{"formula": "cubic perovskite KTaO3", "xc": "r2SCAN-L", "unit cell volume [Å³]": 64.14, "number of formula units Z": 1}
{"formula": "In2SnN2", "sg": "P63/mmc", "xc": "r²SCAN", "unit cell volume [Å³]": 174.6, "number of formula units Z": 2}
{"formula": "MoAg", "sg": "#65", "xc": "DFT-LDA", "unit cell volume (Z = 2) [Å³]": 61.84, "volume per atom [Å³]": 15.46}
{"formula": "MgBeTe2", "sg": "#33", "xc": "r²SCAN", "cell volume (16 atoms) [Å³]": 444.8, "volume per atom [Å³]": 27.80}
{"formula": "NaOsO3", "sg": "#148", "xc": "r²SCAN", "conventional cell volume (hexagonal axes) [Å³]": 375.6, "number of atoms in the cell": 30}
{"formula": "BiInO4", "sg": "#14", "xc": "r²SCAN", "volume of the conventional unit cell [Å³]": 160.8, "number of formula units Z": 2}
{"formula": "CaFeCoP2", "sg": "#119", "xc": "optB88-vdW+U", "remark": "doubtful: it relaxed to a cell whose proportions differ from the given one's by over 8%", "unit cell volume (Z = 2) [Å³]": 149.3}
{"formula": "BaCaCu", "sg": "#129", "xc": "HSEsol+SOC", "cell volume [Å³]": 199.7, "number of formula units Z": 2, "volume per atom [Å³]": 33.28}
{"formula": "Hf2Ta3WC6", "sg": "P-3m1", "xc": "r²SCAN", "cell volume (Z = 1) [Å³]": 136.5}
{"formula": "Nb2Se", "sg": "#129", "xc": "SCAN+rVV10", "cell volume V (Z = 2) [Å³]": 114.0}
{"formula": "GdLuY2RuBr5", "sg": "P1", "xc": "r²SCAN", "volume of the unit cell [Å³]": 600.2, "number of formula units Z": 2}
{"formula": "Ti7Mo", "sg": "#123", "xc": "GGA-PBEsol", "unit cell volume [Å³]": 131.3, "number of formula units Z": 1}
{"formula": "KCoNiIn9", "sg": "#187", "xc": "MACE-MPA-0 (machine-learned potential)", "cell volume (Z = 1) [Å³]": 296.6}
{"formula": "VTcCl6", "sg": "#157", "xc": "r2SCAN+U", "unit cell volume (8 atoms) [Å³]": 208.0}
{"formula": "Cu4ScInAl2Se8", "sg": "#38", "xc": "r²SCAN", "volume of the conventional unit cell [Å³]": 734.1, "number of formula units Z": 2}
{"formula": "Zr4TiC2N3", "sg": "I4/mmm", "xc": "SevenNet-0 (machine-learned potential)", "unit cell volume [Å³]": 242.0, "number of atoms in the cell": 20}